With r2SCAN, we obtain for KSc8Ta4C8Cl8 (R-3m) a G of 36 GPa and an E-modulus of 89 GPa.

Calculations on CsB9H14 (P-1) with r2SCAN yield a G of 3.6 GPa, an E-modulus of 9.4 GPa, a Poisson's ratio of 0.32, a ρ_calc of 1.68 g/cc, a hydrostatic bulk modulus of 8.0 GPa and an A_U of 4.7.

With r2SCAN+rVV10, we obtain for Cs2(SH)I (P21/m) a G of 9 GPa and an E-modulus of 22 GPa.

With r2SCAN, we obtain for Ag2In2GeO6 (C2/m) a G of 30.8 GPa, an E-modulus of 83.0 GPa, a Poisson's ratio of 0.35, a ρ_calc of 6.37 g/cc, a hydrostatic bulk modulus of 74.0 GPa and an A_U of 16.

With r2SCAN, we obtain for Mg5In2Sn2 (C2/m) a G of 19.9 GPa, an E-modulus of 52.0 GPa, a Poisson's ratio of 0.31, a ρ_calc of 4.51 g/cc, a hydrostatic bulk modulus of 45.6 GPa and an A_U of 0.38.

Calculations on CaSO4 (Pmn21) with r2SCAN yield a G of 28.0 GPa, an E-modulus of 72.9 GPa, a Poisson's ratio of 0.30, a ρ_calc of 2.95 g/cc, a hydrostatic bulk modulus of 59.1 GPa and an A_U of 0.65. Measurements on CaSO4 (anhydrite) find a bulk modulus of 54.9 GPa (298 K, adiabatic, isotropic average). Measurements on CaSO4 (anhydrite, Cmcm) find a shear modulus of 29.3 GPa (single crystal, 298 K, isotropic average), a Young's modulus of 79 GPa and a Poisson's ratio of 0.27. Measurements on CaSO4 (orthorhombic, Cmcm) find a density of 2.96 g/cm³ (298 K).

With r2SCAN, we obtain for ZnTiO3 (P-1) a G of 26.3 GPa, an E-modulus of 69.6 GPa, a Poisson's ratio of 0.32, a ρ_calc of 3.80 g/cc, a hydrostatic bulk modulus of 57.1 GPa and an A_U of 2.6. In experiments on ZnTiO3 (R-3), the density is 5.16 g/cm³.

With r2SCAN, we obtain for CaCN2 (R-3m) a G of 19 GPa and an E-modulus of 53 GPa.

Calculations on Li3AlCrO5 (Pna21) with r2SCAN+U yield a G of 45 GPa and an E-modulus of 115 GPa.

Calculations on BaYPuO6 (P-31c) with r2SCAN yield a G of 30.3 GPa, an E-modulus of 79.8 GPa, a Poisson's ratio of 0.32, a ρ_calc of 5.93 g/cc, a hydrostatic bulk modulus of 61.4 GPa and an A_U of 1.3.

Calculations on LaY3Au2 (Pmc21) with r2SCAN yield a G of 20.8 GPa, an E-modulus of 56.1 GPa, a Poisson's ratio of 0.35, a ρ_calc of 8.07 g/cc, a hydrostatic bulk modulus of 60.0 GPa and an A_U of 0.96.

With r2SCAN, we obtain for WNi4Pt3 (C2/m) a G of 101 GPa, an E-modulus of 267 GPa, a Poisson's ratio of 0.33, a ρ_calc of 16.1 g/cc, a hydrostatic bulk modulus of 254 GPa and an A_U of 0.67.